DFT results

Formula & Space group & Case & Functional & Remark & Result \\
\hline
Mg4RhNi & I422 & (100) surface, 12.4 Å film & PBEsol & doubtful & average DOS within approximately ±0.2 eV of the Fermi level 0.436 states/eV per atom \\
ScTiP2 & P4/mmm & - & LDA & - & average DOS within approximately ±0.2 eV of the Fermi level 0.501 states/eV per atom; mean magnitude of the group velocity on the Fermi surface 4.754 10⁵ m/s \\
TiBi & P4/nmm & sheet, 1 layer & SCAN+rVV10 & - & average DOS within approximately ±0.2 eV of the Fermi level 0.691 states/eV per atom \\
Ta5WRu4 & P4/mmm & - & PBEsol & - & average DOS within approximately ±0.2 eV of the Fermi level 1.006 states/eV per atom \\
Fe2NiAs & I-4 & (110) facet, 12.9 Å film & r2SCAN & - & average DOS within approximately ±0.2 eV of the Fermi level 0.614 states/eV per atom; spin polarization near the Fermi level -44.63 %; largest single-site spin moment (m_max) 2.921 μB \\
tantalum dioxide & Fmm2 & - & r2SCAN & - & average DOS within approximately ±0.2 eV of the Fermi level 0.537 states/eV per atom; mean magnitude of the group velocity on the Fermi surface 2.446 10⁵ m/s \\
Pb3CdSe4 & P4/mmm & -4.5% uniaxial strain along [110] & MS2 & - & average DOS within approximately ±0.2 eV of the Fermi level 0.028 states/eV per atom \\
Ta5Pt & Cmmm & - & HSE12s & - & average DOS within approximately ±0.2 eV of the Fermi level 0.644 states/eV per atom; G_H 69.50 GPa; E_VRH 189.3 GPa; isotropic Poisson ratio (VRH) 0.362; speed of sound (longitudinal, polycrystalline) 4.277 km/s; aggregate shear-wave velocity V_S 1.991 km/s \\
Ti7Bi & I4/mmm & +3% biaxial strain in the (110) plane, other dimensions held & r2SCAN & - & average DOS within approximately ±0.2 eV of the Fermi level 1.152 states/eV per atom; energy difference ΔE with respect to the unstrained lattice 23.73 meV/atom; average in-plane stress (σ_xx + σ_yy)/2 (tensile > 0) 7.248 GPa \\
W2Al3C5 & R-3m & - & PBEsol & - & average DOS within approximately ±0.2 eV of the Fermi level 0.356 states/eV per atom \\
CaNiGa6 & P4/mmm & on the lattice of CaAuGa6 & MS1 & - & average DOS within approximately ±0.2 eV of the Fermi level 0.370 states/eV per atom \\
IrRh2Co2Pt3 & Fmmm & - & SOGGA & - & average DOS within approximately ±0.2 eV of the Fermi level 1.206 states/eV per atom; spin polarization near the Fermi level -25.27 %; largest single-site spin moment (m_max) 1.809 μB \\